- orthorhombic LaTaON2 [Fmmm, No. 69]: r²SCAN + SOC (remark: The undoped crystal's own electrons and holes change the coefficient by 10 μV/K or more up to 10¹⁹ per cm³ at 900 K, and the second set's often at heavier doping and lower temperature too. Those values hang on the gap, and on giving electrons and holes the same relaxation time. r2SCAN usually makes a gap too narrow. HSE06 gives these bands a gap of 1.60 eV) intrinsic thermopower at 600 K -458 μV/K, intrinsic thermopower at 900 K -322 μV/K
- monoclinic Pd8SnTe2 [C2/m, No. 12]: DFT-r2SCAN average Bader volume of Pd 16.5 Å3, average Bader volume of Sn 15.8 Å3, average Bader volume of Te 20.5 Å3
- triclinic C8H12ClN3O [P-1, No. 2]: r²SCAN+rVV10 shifted to the HSE06 gap refractive index at 589 nm in a direction 45° from the b axis 1.62, n at 589 nm along the indicatrix axis 47° from the crystallographic c axis 1.77, n at 589 nm along the indicatrix axis 49° from the crystallographic c axis 1.93
- Pt(NO3)2 [P21/c]: r²SCAN+rVV10 theoretical smallest same-k valence-to-conduction gap with SOC 2.20 eV
- orthorhombic K8Sb2Se [Immm, No. 71]: r²SCAN+rVV10 volume 37.7 Å3/atom
- Hf2TaSe3Te3 [P3m1]: TM (remark: doubtful: it includes the strain energy of another functional's geometry) heat of formation -0.91 eV per atom
- FeCoAs4 [P2/m]: DFT-r2SCAN plasma frequency 2.21 eV, rms electron group velocity at EF 4.92 ×10⁵ m/s, figure of merit ρ0λ 51.0 ×10⁻¹⁶ Ω m², minimum unscreened plasma frequency 1.17 eV, highest plasma frequency ωp in any direction 3.35 eV, electrical resistivity times electron mean free path (ρ·λ) for transport along the best axis 22.7 ×10⁻¹⁶ Ω m²
- Hf4S5Se2Te [Cm], Br substituting for S (site 2 of 5), 1 in 20: HSE06+D3(BJ) electronic DOS in a window of about ±0.4 eV centered on the Fermi energy 0.204 states/eV per atom
- tetragonal ordered BeSn0.5Ge0.5P2 [I-4, No. 82], antimony-on-tin substitution, at the allowed chemical potentials that minimize its formation energy: r²SCAN with HSE06 band edges (remark: further charges may be stable) E_f(q = +1, EF = E_VBM) 0.29 eV, E_f(q = 0, EF = E_VBM) 1.57 eV
- orthorhombic Y3Au4Al4 [Immm, No. 71]: DFT-r2SCAN resistivity × MFP, worst axis 29.0 ×10⁻¹⁶ Ω m²
- trigonal Cs2Sn2Ge2O7 [P-3m1, No. 164]: DFT-r2SCAN m* of holes parallel to the (001) plane 3.4 m_0, effective hole mass along the crystallographic c axis 8.3 m_0
- orthorhombic ordered Rb0.5Li0.5AgCl2 [I222, No. 23]: r²SCAN+rVV10 mass density 3.83 g/cm^3, decomposition energy ΔEd (compound minus competing phases) 22 meV atom⁻¹, cohesive energy 3.17 eV per atom